[r2SCAN+rVV10] Sr₄Sb₃ (space group I4̄3d): computed SOC-corrected band gap = 0.00 eV
[r2SCAN meta-GGA] Co2Ni3Pt3 (space group Immm): computed SOC-corrected band gap = 0.00 eV
[r2SCAN meta-GGA] Ti₄W₂Ge₃C₃ (space group C2/c): computed SOC-corrected band gap = 0.00 eV
[r2SCAN meta-GGA] Hf₈In₂C₃N₃ (space group P3̄m1): computed SOC-corrected band gap = 0.00 eV
[r2SCAN+U] Ni₃Mn₂Sb(PO₄)₆ (space group P1): computed SOC-corrected band gap = 0.00 eV
[r2SCAN+rVV10] AlSnPo (space group R3̄m): computed SOC-corrected band gap = 0.00 eV
[r2SCAN+rVV10] In₁₂Sn₂Bi₇ (space group P6̄): computed SOC-corrected band gap = 0.00 eV
[HSE06 hybrid DFT] As₂S₁.₁₂₅Se₁.₈₇₅ (space group P2₁/c), chemically disordered alloy: computed SOC-corrected band gap = 2.19 eV, computed lowest direct bandgap = 2.53 eV, computed band gap bowing parameter = 0.35 eV
[r2SCAN meta-GGA] EuHg₅ (space group Cmmm): computed SOC-corrected band gap = 0.00 eV
[r2SCAN meta-GGA] Ba₂Pt₅Ag₅ (space group Pmmm): computed SOC-corrected band gap = 0.00 eV
[r2SCAN+U+rVV10] K₂TlMnI₆ (space group P1): computed SOC-corrected band gap = 0.00 eV
[r2SCAN meta-GGA] Nb₂Ni₂Ir (space group P4/mbm): computed SOC-corrected band gap = 0.00 eV
[r2SCAN+rVV10] Fr₂NaCu₂Cl₆ (space group C2/m): computed SOC-corrected band gap = 0.00 eV
[r2SCAN meta-GGA] Ba5Sn2As (space group I4/mcm): computed SOC-corrected band gap = 0.00 eV
[r2SCAN meta-GGA] ZrPd2Pt (space group Cmcm): computed SOC-corrected band gap = 0.00 eV
[HSE06 hybrid DFT] AgAuSe₂ (space group P2₁/c): computed SOC-corrected band gap = 0.00 eV
[HSE06 hybrid DFT] Hg0.486Mg0.514Te (space group F-43m), random alloy: computed SOC-corrected band gap = 1.22 eV, computed band gap bowing parameter = 0.81 eV
[r2SCANh] AgSc31Se32S16 (space group C2/m): computed SOC-corrected band gap = 0.86 eV, density = 4.05 g/cm³, energy above the convex hull of competing phases = 20 meV/atom
[r2SCAN+rVV10] La₃AuO (space group Pnma): computed SOC-corrected band gap = 0.00 eV
[HSE06 hybrid DFT] RbRuIrAs2 (space group I-4m2): computed SOC-corrected band gap = 0.00 eV
[r2SCAN meta-GGA] FeOsZn (space group P4/nmm): computed SOC-corrected band gap = 0.00 eV
[r2SCAN meta-GGA] TaAgAu2 (space group P4/mmm): computed SOC-corrected band gap = 0.00 eV
[HSE06 hybrid DFT] Y₂CTe (space group R3̄m): computed SOC-corrected band gap = 0.00 eV
[r2SCAN meta-GGA] ScMgGaSn (space group Pmmm): computed SOC-corrected band gap = 0.00 eV